Simulation summary

| Compound | Symmetry | Method | Elastic constant (C44) [GPa] | Elastic constant (C55) [GPa] | Elastic constant (C66) [GPa] | Elastic constant (C15) [GPa] | Elastic constant (C25) [GPa] | Elastic constant (C35) [GPa] |
|---|---|---|---|---|---|---|---|---|
| BaI2·2H2O | C2/c, No. 15 | r2SCAN meta-GGA | 11.5 | 12.8 | 12.9 | 7.4 | 1.5 | -6.4 |